Computed values

1. Cu2HfSeS2 (space group C2/m): DFT (r2SCAN) cell volume (Z = 4) 476.6 Å³
2. CoCu2Al2 (space group I4/mmm, no. 139): EAM (force field) volume of the unit cell 137.2 Å³, number of atoms in the cell 10
3. LiSrAlAs2 (space group Pmc21, no. 26): DFT (r2SCAN) unit cell volume 443.0 Å³, number of atoms in the cell 20
4. ordered PbSe0.5Te0.5 (space group Pmm2, no. 25): DFT (PBEsol) conventional cell volume 125.1 Å³, number of atoms in the cell 4
5. gold (Au) (space group P6/mmm, no. 191): hybrid DFT (HSE06) volume of the conventional unit cell 18.97 Å³, number of atoms in the cell 1, volume per atom 18.97 Å³
6. CaNi2Sn2O7 (space group I4/mmm): DFT (r2SCAN) (remark: not the ground state) cell volume 281.8 Å³, number of atoms in the cell 24
7. Ru2VSi (space group Fm-3m, no. 225): OFR2 volume of the conventional unit cell 203.4 Å³, number of atoms in the cell 16
8. spinel silicon nitride: SevenNet-0 (machine-learned potential) unit cell volume (56 atoms) 472.8 Å³
9. Co2Al5 (space group P63/mmc, no. 194): SevenNet-0 (machine-learned potential) unit-cell volume (28 atoms) 387.6 Å³, volume per atom 13.84 Å³
10. MgLu3N (space group Pm-3m, no. 221): OFR2 unit cell volume 103.5 Å³, number of formula units Z 1
11. Sc15In16ZrS48 (space group P1, no. 1): HSE06+D3 unit cell volume 1788 Å³, number of atoms in the cell 80
12. TiO2 (space group Pmmn): r2SCAN+rVV10 unit cell volume 65.76 Å³, number of atoms in the cell 6